| formula | symmetry | case | method | remark | result |
|---|---|---|---|---|---|
| BaMg(CO3)2 | No. 148 | F dopant on an O site | r2SCAN with HSE06 band edges | - | no-phonon line energy for hole trapping by the defect in charge state 0 3.21 eV; classical barrier for nonradiative hole capture in charge state 0 0.00 eV |
| pyrochlore La2Hf2O7 | No. 227 | native La interstitial | r2SCAN with HSE06 band edges | further charges may be stable | no-phonon line energy for hole trapping by the defect in charge state +2 4.62 eV; Franck-Condon shift dFC for capture of a hole by a center of charge +2 0.68 eV; avg. phonon energy (h⁺ capture at q = +2) 65 meV; lower bound on the HR factor for hole capture at charge +2 10.5; classical barrier for nonradiative hole capture in charge state +2 5.74 eV; Eem (radiative h⁺ capture, initial charge +2) 3.94 eV |
| Mg3Nb6O11 | No. 164 | C dopant on an O site, 3f site at (0.5, 0, 0.5) | r2SCAN with HSE06 band edges | further charges may be stable | no-phonon line energy for hole trapping by the defect in charge state -1 0.77 eV; Franck-Condon shift dFC for capture of a hole by a center of charge -1 0.29 eV; avg. phonon energy (h⁺ capture at q = -1) 55 meV; Eem (radiative h⁺ capture, initial charge -1) 0.47 eV |
| ScTiSbO6 | P-31c | W on Sb's site | r2SCAN with HSE06 band edges | - | no-phonon line energy for hole trapping by the defect in charge state 0 3.53 eV; Franck-Condon shift dFC for capture of a hole by a center of charge 0 1.05 eV; avg. phonon energy (h⁺ capture at q = 0) 73 meV; lower bound on the HR factor for hole capture at charge 0 14.4; Eem (radiative h⁺ capture, initial charge 0) 2.49 eV |
| Ag2InGaTe4 | No. 82 | Ga-site vacancy | r2SCAN+rVV10 with HSE06 band edges | further charges may be stable | no-phonon line energy for hole trapping by the defect in charge state -3 0.69 eV; Franck-Condon shift dFC for capture of a hole by a center of charge -3 0.05 eV; Eem (radiative h⁺ capture, initial charge -3) 0.63 eV; emission FWHM at room temperature for hole capture in charge state -3 0.12 eV |
| TlTaS3 | No. 62 | Ta-site vacancy | r2SCAN with HSE06 band edges | further charges may be stable | no-phonon line energy for hole trapping by the defect in charge state 0 0.62 eV; classical barrier for nonradiative hole capture in charge state 0 0.01 eV |
| K3VO3S | No. 11 | Mn dopant on a vanadium site | r2SCAN with HSE06 band edges | further charges may be stable | no-phonon line energy for hole trapping by the defect in charge state -1 3.21 eV; Franck-Condon shift dFC for capture of a hole by a center of charge -1 1.08 eV; avg. phonon energy (h⁺ capture at q = -1) 57 meV; lower bound on the HR factor for hole capture at charge -1 19.0; classical barrier for nonradiative hole capture in charge state -1 1.05 eV; Eem (radiative h⁺ capture, initial charge -1) 2.13 eV |
| Ba2ZnN2 | No. 139 | Zn antisite on the Ba site | r2SCAN with HSE06 band edges | - | ZPL of the conduction-band-to-defect transition (initial charge state +2) 0.65 eV; lattice reorganization energy λ (e⁻ capture, initial q = +2) 0.46 eV; mean phonon energy of the q → q − 1 electron-capture transition with q = +2 70 meV; classical barrier for nonradiative electron capture in the +2 charge state 0.02 eV |
| Hf2ZrPt4Sb4 | I-42m | interstitial H | r2SCAN with HSE06 band edges | - | ZPL of the conduction-band-to-defect transition (initial charge state 0) 0.93 eV; lattice reorganization energy λ (e⁻ capture, initial q = 0) 1.01 eV |
| Ga4GeSb2Te | No. 121 | F dopant on a Te site | r2SCAN+rVV10 with HSE06 band edges | - | no-phonon line energy for hole trapping by the defect in charge state 0 0.61 eV; Franck-Condon shift dFC for capture of a hole by a center of charge 0 0.27 eV; avg. phonon energy (h⁺ capture at q = 0) 13 meV; lower bound on the HR factor for hole capture at charge 0 20.2; classical barrier for nonradiative hole capture in charge state 0 0.10 eV; Eem (radiative h⁺ capture, initial charge 0) 0.33 eV |
| LaAgOS | P4/nmm | S vacancy | r2SCAN with HSE06 band edges | further charges may be stable; The perfect crystal gains by a distortion that a defect or a carrier set off in another calculation, so it is probably unstable at 0 K, and these numbers are for the undistorted form | ZPL of the conduction-band-to-defect transition (initial charge state +1) 1.53 eV; lattice reorganization energy λ (e⁻ capture, initial q = +1) 0.48 eV; mean phonon energy of the q → q − 1 electron-capture transition with q = +1 22 meV; lower limit of the Huang-Rhys parameter for electron capture at q = +1 22.2; classical barrier for nonradiative electron capture in the +1 charge state 0.57 eV; emission peak energy for radiative electron capture in charge state +1 1.05 eV |
| polar orthorhombic ZrO2 | - | Ta dopant on a Zr site | HSE06 | - | no-phonon line energy for hole trapping by the defect in charge state 0 4.64 eV; Franck-Condon shift dFC for capture of a hole by a center of charge 0 0.92 eV; avg. phonon energy (h⁺ capture at q = 0) 78 meV; lower bound on the HR factor for hole capture at charge 0 11.8; classical barrier for nonradiative hole capture in charge state 0 3.74 eV; Eem (radiative h⁺ capture, initial charge 0) 3.72 eV |
| monoclinic InNbO4 | - | N dopant on an O site, 4g site at (0.29, 0.4, 0.06) | r2SCAN with HSE06 band edges | - | ZPL of the conduction-band-to-defect transition (initial charge state 0) 2.67 eV; lattice reorganization energy λ (e⁻ capture, initial q = 0) 1.05 eV; mean phonon energy of the q → q − 1 electron-capture transition with q = 0 58 meV; lower limit of the Huang-Rhys parameter for electron capture at q = 0 17.9; emission peak energy for radiative electron capture in charge state 0 1.63 eV |
| ZnAlON | Pmc21 | Li on Zn's site | r2SCAN with HSE06 band edges | further charges may be stable | ZPL of the conduction-band-to-defect transition (initial charge state 0) 2.17 eV; lattice reorganization energy λ (e⁻ capture, initial q = 0) 0.85 eV; mean phonon energy of the q → q − 1 electron-capture transition with q = 0 67 meV; lower limit of the Huang-Rhys parameter for electron capture at q = 0 12.7; classical barrier for nonradiative electron capture in the 0 charge state 0.51 eV; emission peak energy for radiative electron capture in charge state 0 1.32 eV |
| C16H13ClO2S | P-1 | N on O's site, site 2i at 0.16 0.33 0.49 | r2SCAN+rVV10 with HSE06 band edges | further charges may be stable | ZPL of the conduction-band-to-defect transition (initial charge state 0) 1.98 eV; lattice reorganization energy λ (e⁻ capture, initial q = 0) 0.27 eV; mean phonon energy of the q → q − 1 electron-capture transition with q = 0 127 meV; emission peak energy for radiative electron capture in charge state 0 1.71 eV; FWHM at room temperature of the luminescence from electron capture by a centre of charge 0 0.44 eV |
| corundum-type Mg4Ta2O9 | P-3c1 | Cl on O's site, site 12g at 0.03 0.35 0.92 | r2SCAN with HSE06 band edges | - | no-phonon line energy for hole trapping by the defect in charge state 0 4.95 eV |
| Na2Ba2UO2S4 | No. 2 | O-site vacancy | r2SCAN with HSE06 band edges | further charges may be stable | no-phonon line energy for hole trapping by the defect in charge state 0 1.48 eV; Franck-Condon shift dFC for capture of a hole by a center of charge 0 0.50 eV; avg. phonon energy (h⁺ capture at q = 0) 43 meV; lower bound on the HR factor for hole capture at charge 0 11.7; classical barrier for nonradiative hole capture in charge state 0 0.47 eV; Eem (radiative h⁺ capture, initial charge 0) 0.98 eV |
| La2ZnPdO6 | No. 14 | F dopant on an O site, 4e (0.34, 0.21, 0.05) | r2SCAN with HSE06 band edges | - | no-phonon line energy for hole trapping by the defect in charge state 0 2.14 eV; Franck-Condon shift dFC for capture of a hole by a center of charge 0 0.70 eV; avg. phonon energy (h⁺ capture at q = 0) 47 meV; lower bound on the HR factor for hole capture at charge 0 14.8; classical barrier for nonradiative hole capture in charge state 0 0.74 eV; Eem (radiative h⁺ capture, initial charge 0) 1.44 eV |
| MgZnSe2 | No. 122 | Zn antisite on the Se site | r2SCAN+rVV10 with HSE06 band edges | further charges may be stable | no-phonon line energy for hole trapping by the defect in charge state +1 1.55 eV; Franck-Condon shift dFC for capture of a hole by a center of charge +1 0.81 eV; Eem (radiative h⁺ capture, initial charge +1) 0.74 eV; emission FWHM at room temperature for hole capture in charge state +1 0.49 eV |
| In2Se3 | No. 44 | Zn dopant on an In site | r2SCAN+rVV10 with HSE06 band edges | further charges may be stable | ZPL of the conduction-band-to-defect transition (initial charge state 0) 0.62 eV; lattice reorganization energy λ (e⁻ capture, initial q = 0) 0.47 eV; mean phonon energy of the q → q − 1 electron-capture transition with q = 0 15 meV; lower limit of the Huang-Rhys parameter for electron capture at q = 0 30.3; classical barrier for nonradiative electron capture in the 0 charge state 0.01 eV |
| Sr3WO6 | No. 148 | native O interstitial | r2SCAN with HSE06 band edges | - | no-phonon line energy for hole trapping by the defect in charge state -2 2.54 eV; Franck-Condon shift dFC for capture of a hole by a center of charge -2 1.02 eV; avg. phonon energy (h⁺ capture at q = -2) 42 meV; lower bound on the HR factor for hole capture at charge -2 24.4; classical barrier for nonradiative hole capture in charge state -2 0.56 eV; Eem (radiative h⁺ capture, initial charge -2) 1.52 eV |
| Mg2CdZnSe4 | No. 121 | Mg-site vacancy | r2SCAN+rVV10 with HSE06 band edges | further charges may be stable | ZPL of the conduction-band-to-defect transition (initial charge state -1) 1.17 eV; lattice reorganization energy λ (e⁻ capture, initial q = -1) 0.50 eV; mean phonon energy of the q → q − 1 electron-capture transition with q = -1 21 meV; lower limit of the Huang-Rhys parameter for electron capture at q = -1 24.2; classical barrier for nonradiative electron capture in the -1 charge state 0.22 eV; emission peak energy for radiative electron capture in charge state -1 0.67 eV |
| Ge4Se9 | No. 29 | Sb dopant on a Se site, 4a position with (x, y, z) = (0.15, 0.34, 0.48) | DD-RSH-CAM | - | no-phonon line energy for hole trapping by the defect in charge state -1 2.01 eV; Franck-Condon shift dFC for capture of a hole by a center of charge -1 0.32 eV; avg. phonon energy (h⁺ capture at q = -1) 28 meV; classical barrier for nonradiative hole capture in charge state -1 2.24 eV; Eem (radiative h⁺ capture, initial charge -1) 1.69 eV; emission FWHM at room temperature for hole capture in charge state -1 0.32 eV |
| Cd2ZnTe3 | No. 9 | Te antisite on the Zn site | r2SCAN+rVV10 with HSE06 band edges | - | ZPL of the conduction-band-to-defect transition (initial charge state +1) 1.21 eV; lattice reorganization energy λ (e⁻ capture, initial q = +1) 0.35 eV; mean phonon energy of the q → q − 1 electron-capture transition with q = +1 14 meV; classical barrier for nonradiative electron capture in the +1 charge state 0.51 eV; emission peak energy for radiative electron capture in charge state +1 0.85 eV; FWHM at room temperature of the luminescence from electron capture by a centre of charge +1 0.32 eV |
| Ca5MgTe6 | No. 12 | F dopant on a Te site, site multiplicity 4, Wyckoff letter i, coordinates 0.26, 0, 0.74 | r2SCAN+rVV10 with HSE06 band edges | - | no-phonon line energy for hole trapping by the defect in charge state 0 2.10 eV; Franck-Condon shift dFC for capture of a hole by a center of charge 0 0.71 eV; avg. phonon energy (h⁺ capture at q = 0) 23 meV; lower bound on the HR factor for hole capture at charge 0 31.5; classical barrier for nonradiative hole capture in charge state 0 0.68 eV; Eem (radiative h⁺ capture, initial charge 0) 1.39 eV |
| GeAs2O4 | No. 14 | N dopant on an O site, 4e (0.17, 0.23, 0.81) | r2SCAN with HSE06 band edges | - | ZPL of the conduction-band-to-defect transition (initial charge state 0) 2.50 eV; lattice reorganization energy λ (e⁻ capture, initial q = 0) 0.98 eV; mean phonon energy of the q → q − 1 electron-capture transition with q = 0 62 meV; lower limit of the Huang-Rhys parameter for electron capture at q = 0 15.8; classical barrier for nonradiative electron capture in the 0 charge state 0.60 eV; emission peak energy for radiative electron capture in charge state 0 1.53 eV |
| RbTmO2 | No. 166 | Mg dopant on a Tm site | r2SCAN with HSE06 band edges | - | ZPL of the conduction-band-to-defect transition (initial charge state 0) 4.00 eV; lattice reorganization energy λ (e⁻ capture, initial q = 0) 1.23 eV; mean phonon energy of the q → q − 1 electron-capture transition with q = 0 46 meV; lower limit of the Huang-Rhys parameter for electron capture at q = 0 26.9; classical barrier for nonradiative electron capture in the 0 charge state 1.56 eV; emission peak energy for radiative electron capture in charge state 0 2.77 eV |
| SrSc2F8 | No. 12 | Mg dopant on a Sc site | r2SCAN with HSE06 band edges | - | ZPL of the conduction-band-to-defect transition (initial charge state 0) 6.63 eV; mean phonon energy of the q → q − 1 electron-capture transition with q = 0 58 meV; emission peak energy for radiative electron capture in charge state 0 4.45 eV |
| LiVO2(TeO3) | P212121 | O vacancy, site 4a at 0.18 0.68 0.08 | r2SCAN with HSE06 band edges | further charges may be stable | no-phonon line energy for hole trapping by the defect in charge state +1 2.27 eV; Franck-Condon shift dFC for capture of a hole by a center of charge +1 0.80 eV; avg. phonon energy (h⁺ capture at q = +1) 78 meV; lower bound on the HR factor for hole capture at charge +1 10.3; classical barrier for nonradiative hole capture in charge state +1 0.67 eV; Eem (radiative h⁺ capture, initial charge +1) 1.47 eV |
| chalcopyrite ZnSiAs2 | No. 122 | P dopant on a Si site | r2SCAN with HSE06 band edges | - | no-phonon line energy for hole trapping by the defect in charge state 0 1.22 eV; Franck-Condon shift dFC for capture of a hole by a center of charge 0 0.18 eV; avg. phonon energy (h⁺ capture at q = 0) 28 meV; lower bound on the HR factor for hole capture at charge 0 6.6; classical barrier for nonradiative hole capture in charge state 0 1.49 eV; Eem (radiative h⁺ capture, initial charge 0) 1.04 eV |
| kesterite Cu2MgSnSe4 | - | Sn antisite on the Mg site | r2SCAN with HSE06 band edges | further charges may be stable | no-phonon line energy for hole trapping by the defect in charge state +1 0.59 eV; Franck-Condon shift dFC for capture of a hole by a center of charge +1 0.27 eV; avg. phonon energy (h⁺ capture at q = +1) 18 meV; lower bound on the HR factor for hole capture at charge +1 15.2; classical barrier for nonradiative hole capture in charge state +1 0.10 eV; Eem (radiative h⁺ capture, initial charge +1) 0.32 eV |
| MgAl2S4 | No. 166 | Mg antisite on the Al site | r2SCAN+rVV10 with HSE06 band edges | further charges may be stable | ZPL of the conduction-band-to-defect transition (initial charge state 0) 2.20 eV; lattice reorganization energy λ (e⁻ capture, initial q = 0) 0.54 eV; mean phonon energy of the q → q − 1 electron-capture transition with q = 0 39 meV; lower limit of the Huang-Rhys parameter for electron capture at q = 0 13.7; classical barrier for nonradiative electron capture in the 0 charge state 1.28 eV; emission peak energy for radiative electron capture in charge state 0 1.66 eV |